Q: What does r2SCAN give for monoclinic Pd<sub>3</sub>Pt<sub>2</sub>Sb<sub>2</sub> (#12)?
A: The colour parameter L* is 79, the a* (CIELAB colour) is -1, the b* value is 2 and the CIELAB chroma is 3.

Q: What does r2SCAN give for La3Ir3Si (C2/m)?
A: The colour parameter L* is 78, the a* (CIELAB colour) is 0.00, the b* value is -1 and the CIELAB chroma is 1.

Q: What does r2SCAN give for monoclinic C<sub>4</sub>NiSr<sub>3</sub> (#12)?
A: The colour parameter L* is 58, the a* (CIELAB colour) is 5, the b* value is -5 and the CIELAB chroma is 7.

Task: estimate the r2SCAN result for orthorhombic Co<sub>2</sub>La<sub>5</sub>Mg (#71).
Answer: colour parameter L* 80, a* (CIELAB colour) 1, b* value 0.00 and CIELAB chroma 1

Task: estimate the r2SCAN result for PdPt2Ge4 (C2/m).
Answer: colour parameter L* 80, a* (CIELAB colour) -1, b* value 7 and CIELAB chroma 7

Task: estimate the r2SCAN result for tetragonal Pd<sub>4</sub>ZnZr<sub>5</sub> (#123).
Answer: colour parameter L* 80, a* (CIELAB colour) 1, b* value 18 and CIELAB chroma 18

Q: What does r2SCAN give for orthorhombic MgSc<sub>2</sub> (#63)?
A: The colour parameter L* is 81, the a* (CIELAB colour) is 0.00, the b* value is 3 and the CIELAB chroma is 3.

Q: What does r2SCAN give for rhombohedral MgRhSr<sub>2</sub>Zn<sub>6</sub> (#166)?
A: The colour parameter L* is 82, the a* (CIELAB colour) is 6, the b* value is 11 and the CIELAB chroma is 13.

Q: What does r2SCAN give for Y2Rh4Cu2B (I4/mmm)?
A: The colour parameter L* is 77, the a* (CIELAB colour) is 2, the b* value is -3 and the CIELAB chroma is 3.

Q: What does r2SCAN give for tetragonal Ba<sub>2</sub>BiO<sub>4</sub> (#139)?
A: The colour parameter L* is 39, the a* (CIELAB colour) is -4, the b* value is -12 and the CIELAB chroma is 13.

Q: What does r2SCAN give for orthorhombic Cu<sub>5</sub>Pt<sub>6</sub>Rh (#71)?
A: The colour parameter L* is 87, the a* (CIELAB colour) is 0.00, the b* value is 5 and the CIELAB chroma is 5.

Q: What does r2SCAN+rVV10 give for AuPbSb (P63mc)?
A: The colour parameter L* is 83, the a* (CIELAB colour) is 2, the b* value is 2 and the CIELAB chroma is 3.

Task: estimate the r2SCAN result for orthorhombic Ag<sub>3</sub>Zn<sub>5</sub> (#65).
Answer: colour parameter L* 85, a* (CIELAB colour) 0.00, b* value -1 and CIELAB chroma 1

Task: estimate the r2SCAN result for orthorhombic Ge<sub>2</sub>ScZn<sub>2</sub> (#63).
Answer: colour parameter L* 83, a* (CIELAB colour) -1, b* value 0.00 and CIELAB chroma 1

Q: What does r2SCAN give for orthorhombic Al<sub>2</sub>LaNi (#63)?
A: The colour parameter L* is 78, the a* (CIELAB colour) is 1, the b* value is 2 and the CIELAB chroma is 3.

Q: What does r2SCAN give for rhombohedral Al<sub>9</sub>BaSr<sub>4</sub> (#166)?
A: The colour parameter L* is 80, the a* (CIELAB colour) is -3, the b* value is 0.00 and the CIELAB chroma is 3.

Task: estimate the r2SCAN result for orthorhombic GaRh<sub>2</sub>Zn<sub>5</sub> (#55).
Answer: colour parameter L* 73, a* (CIELAB colour) 7, b* value 5 and CIELAB chroma 9

Task: estimate the r2SCAN result for orthorhombic Ca<sub>5</sub>Zn<sub>6</sub> (#65).
Answer: colour parameter L* 88, a* (CIELAB colour) 1, b* value 3 and CIELAB chroma 3

Task: estimate the r2SCAN result for Ca4AgAu3 (I4/mmm).
Answer: colour parameter L* 77, a* (CIELAB colour) 0.00, b* value -1 and CIELAB chroma 1

Task: estimate the r2SCAN result for hexagonal Ga<sub>6</sub>Mg<sub>2</sub>Sc (#191).
Answer: colour parameter L* 88, a* (CIELAB colour) -1, b* value -1 and CIELAB chroma 2

Q: What does r2SCAN give for hexagonal Co<sub>3</sub>Nb<sub>2</sub>V (#194)?
A: The colour parameter L* is 83, the a* (CIELAB colour) is -1, the b* value is 1 and the CIELAB chroma is 1.

Task: estimate the r2SCAN result for Mo5CrSi2 (P-4m2).
Answer: colour parameter L* 82, a* (CIELAB colour) 0.00, b* value 2 and CIELAB chroma 2

Task: estimate the r2SCAN result for tetragonal B<sub>4</sub>Co<sub>4</sub>U (#137).
Answer: colour parameter L* 79, a* (CIELAB colour) 0.00, b* value 4 and CIELAB chroma 4

Task: estimate the r2SCAN result for orthorhombic AgGa<sub>4</sub>PtY<sub>2</sub> (#38).
Answer: colour parameter L* 78, a* (CIELAB colour) 0.00, b* value 3 and CIELAB chroma 3